Crystal  Symmetry  Functional  Remark  Result
Co2CdSi  P4/mmm  SevenNet-0 (machine-learned potential)  -  unit-cell volume 51.97 Å³; number of formula units Z 1
CdBiO2F  P21/m  vdW-DF2  -  unit-cell volume (Z = 2) 186.1 Å³; volume per atom 18.61 Å³
RuPt2  P-3m1  r2SCAN  -  unit-cell volume (Z = 1) 44.22 Å³; volume per atom 14.74 Å³
AgAu7  Fm-3m  r2SCAN  -  unit-cell volume 561.9 Å³; number of atoms in the cell 32; volume per atom 17.56 Å³
Pb2SeS  P4/mmm  LDA  -  unit-cell volume 103.1 Å³; number of formula units Z 1; volume per atom 25.78 Å³
HgAlICl4  C2/m  r2SCAN+rVV10  -  unit-cell volume (28 atoms) 1009 Å³
VAu3  P63/mmc  MACE-MPA-0 (machine-learned potential)  not the ground state  unit-cell volume (8 atoms) 138.3 Å³
Cs2K4Fe2O5  C2/m  r2SCAN  -  unit-cell volume (26 atoms) 547.6 Å³; volume per atom 21.06 Å³
MgZn3W4O16  C2  PBEsol  -  unit-cell volume (48 atoms) 526.2 Å³
α-SnO  P4/nmm  PBE+D3(BJ)  -  unit-cell volume (Z = 2) 69.95 Å³
ruthenarsenite (RuAs)  -  r2SCAN  -  unit-cell volume 121.8 Å³; number of formula units Z 4
MgSn  P-6m2  PET-OMAD-S (machine-learned potential)  -  unit-cell volume 47.08 Å³; number of formula units Z 1; volume per atom 23.54 Å³
Ti2CoIr2CuGa2  P-4m2  HISS  -  unit-cell volume 109.6 Å³; number of atoms in the cell 8
InGaV2O8  C2/m  PET-OMAD-S (machine-learned potential)  -  unit-cell volume 300.9 Å³; number of formula units Z 2
B2 RuAl  -  WC  -  unit-cell volume 26.74 Å³; number of atoms in the cell 2
HfTaCr4  F-43m  PBEsol  -  unit-cell volume 332.6 Å³; number of atoms in the cell 24; volume per atom 13.86 Å³
Zn6STe5  Cm  PET-MAD-S 1.6+D3(BJ) (machine-learned potential)  -  unit-cell volume 633.9 Å³; number of formula units Z 2
La2MnPd3P4  P-4m2  HSE06  not the ground state; doubtful  unit-cell volume (Z = 1) 181.3 Å³; volume per atom 18.13 Å³
Ag2TiMoO6  R3  r2SCAN+U  -  unit-cell volume (hexagonal axes) 350.4 Å³; number of formula units Z 3; volume per atom 11.68 Å³
CdHg5S6  P31m  rev-vdW-DF2  -  unit-cell volume 320.6 Å³; number of formula units Z 1
GdAcO3  Pnma  r2SCAN  -  unit-cell volume 330.6 Å³; number of formula units Z 4; volume per atom 16.53 Å³
Tl3CoCl5  I4/mcm  r2SCAN+U+rVV10  -  unit-cell volume 980.3 Å³; number of atoms in the cell 36
Sc2Ni2B2C3  I4/mmm  r2SCAN  -  unit-cell volume (Z = 2) 186.7 Å³; volume per atom 10.37 Å³
Fe3Au  Pm-3m  EAM (force field)  -  unit-cell volume (Z = 1) 51.74 Å³